4H-SiC (space group P63mc), P on C's site next to P on C's site; HSE06 (remark: shallow levels aren't counted); q (only stable state): 2 e
tetragonal SnO, interstitial H atom adjacent to substitutional Na on the Sn site; HSE06 (remark: shallow levels aren't counted); q (only stable state): 0 e
wurtzite GaN (space group P63mc), In on Ga's site next to interstitial Be; HSE06 (remark: shallow levels aren't counted); q (only stable state): 2 e